DFT results

HISS gives FeCo2NiB2 (space group Fmm2) a magnetic moment of 1.01 μ_B/atom. r2SCAN+rVV10 gives ScPuBr4 (space group P-1) a magnetic moment of 0.00 μ_B/atom. r2SCANh gives Cd16Hg15O32Zn (space group C2/m, #12) a magnetic moment of 0.00 μ_B/atom. r²SCAN gives HfRh6Ti5 (space group Immm, #71) a magnetic moment of 0.00 μ_B/atom. r²SCAN gives CoInLa2Zn (space group P4/mmm, #123) a magnetic moment of 0.00 μ_B/atom. r²SCAN predicts that F8KSrZn2 (space group I-4, #82) has a magnetic moment of 0.08 μ_B/atom. r²SCAN predicts that AuPd6Rh (space group P4/mmm, #123) has a magnetic moment of 0.45 μ_B/atom. rev-vdW-DF2 gives CO2-III (space group Cmce) a magnetic moment of 0.00 μ_B/atom.